T2-MgAl2C2 (P-3m1) by HSE06 => calculated direct band gap 3.83 eV
Be3Al2Si5C8 (R3m) by HSE06 => calculated direct band gap 2.87 eV